Computed values

Formula, Symmetry, Method, Result
HgZn3Te2Se2, No. 8, PET-MAD-S 1.6 (machine-learned potential), conventional cell volume 435.5 Å³; number of formula units Z 2; volume per atom 27.22 Å³
Sr6AgSi2, No. 71, r²SCAN, unit cell volume 1301 Å³; number of atoms in the cell 36; volume per atom 36.15 Å³
InSiS3, No. 1, r²SCAN+rVV10, conventional cell volume (10 atoms) 235.2 Å³
KZnGa2P3, No. 40, r²SCAN, cell volume V (28 atoms) 619.4 Å³
CaLaCuSe3, No. 63, r²SCAN+rVV10, unit-cell volume 595.9 Å³; number of formula units Z 4
Ba2CuBr6, No. 139, SevenNet-0 (machine-learned potential), cell volume V (Z = 2) 546.2 Å³
Zr2Ti3Ge4, No. 14, r²SCAN, cell volume V (Z = 2) 307.1 Å³
Sn2Ge2S2TeSe, No. 6, rVV10, cell volume V 215.0 Å³; number of atoms in the cell 8
Na2MoO4, No. 227, GGA-PBE, cell volume (Z = 8) 783.0 Å³; volume per atom 13.98 Å³
BaAl2TiO6, No. 148, HSE06, unit cell volume (hexagonal axes) 401.5 Å³; number of atoms in the cell 30
CrPt3, No. 223, GGA-PBE, cell volume V (8 atoms) 125.1 Å³
Cs2Ag2TiTe4, No. 21, GGA-PBEsol, volume of the conventional unit cell 615.6 Å³; number of formula units Z 2